Simulation summary

HfZr5Se6 (P-62m) / DFT (r2SCAN) / cell volume (12 atoms): 271.4 Å³